DFT results

Crystal, Symmetry, Method, Result
Ti2HfN3, P-3m1, PET-MAD-S 1.6 (machine-learned potential), unit-cell volume 123.1 Å³; number of atoms in the cell 12
BaCu2Sn, R-3m, DFT (r2SCAN), "cell volume (hexagonal axes, 12 atoms) 298.1 Å³"
Ag2CaSrCl6, R3, DFT-LDA, unit cell volume (hexagonal axes) 735.3 Å³; number of atoms in the cell 30
Ga(SH)S, Pna21, DFT (r2SCAN), volume of the unit cell (16 atoms) 312.6 Å³
wurtzite CdSe, P63mc, mBEEF, unit-cell volume 117.3 Å³; number of formula units Z 2; volume per atom 29.33 Å³
Zn2MoO7Se, P21, DFT-LDA, unit cell volume (Z = 2) 287.3 Å³
TiTaCN, P4/mmm, PET-MAD-S 1.6 (machine-learned potential), unit cell volume (4 atoms) 41.55 Å³; volume per atom 10.39 Å³
Sr2Ge, Fm-3m, OFR2, unit-cell volume 433.2 Å³; number of atoms in the cell 12; volume per atom 36.10 Å³
NaKSe, P4/nmm, r2SCAN+rVV10, conventional cell volume 169.1 Å³; number of atoms in the cell 6; volume per atom 28.19 Å³
Ta2Se5, Cmmm, DFT (PBEsol), volume of the conventional unit cell (14 atoms) 385.2 Å³
Ag3CsSe2, C2/m, r2SCAN+rVV10, volume of the conventional unit cell (24 atoms) 614.2 Å³; volume per atom 25.59 Å³
NiCuAl, F-43m, RPBE, volume of the unit cell 178.1 Å³; number of formula units Z 4
NaHg2, P6/mmm, DFT (r2SCAN), volume of the conventional unit cell 72.87 Å³; number of formula units Z 1
Fe4OsRh3, Im-3m, DFT (r2SCAN), volume of the conventional unit cell (Z = 2) 215.2 Å³; volume per atom 13.45 Å³
KSbF6, Fm-3m, DFT (r2SCAN), unit cell volume (32 atoms) 741.8 Å³; volume per atom 23.18 Å³
beta-SrCN2, -, BLYP, "unit cell volume (hexagonal axes, 12 atoms) 216.5 Å³; volume per atom 18.04 Å³"
Sn3La5Br, P63/mcm, DFT (PBE), cell volume (Z = 2) 573.3 Å³
FeTa4S8, P63/mmc, DFT (r2SCAN), unit cell volume 472.2 Å³; number of atoms in the cell 26; volume per atom 18.16 Å³
CaZnGeS4, I-4, vdW-DF-cx, cell volume V (14 atoms) 304.7 Å³
AlGaMgSeS2Te, P1, DFT (r2SCAN), unit cell volume 179.0 Å³; number of atoms in the cell 7; volume per atom 25.58 Å³
Sn2SrPbSe6, Imm2, PET-MAD-S 1.6 (machine-learned potential), volume of the unit cell (Z = 2) 565.9 Å³
TaVS2, R-3m, DFT-LDA, "cell volume V (hexagonal axes, Z = 3) 167.6 Å³"
TaHfW2N4, Cm, DFT (PBEsol), unit cell volume 337.0 Å³; number of formula units Z 4
Y3Al2InN6, C2/m, r2SCAN+D3(BJ)-ATM, cell volume V (24 atoms) 299.5 Å³; volume per atom 12.48 Å³